Simulation summary

| crystal | symmetry | theory | formation energy [eV/atom] |
|---|---|---|---|
| tetragonal Hf<sub>2</sub>MoSb | P4/mmm | rVV10 | -0.2 |
| CsPbAlCl6 | P312 | DFT-PBEsol | -1.6 |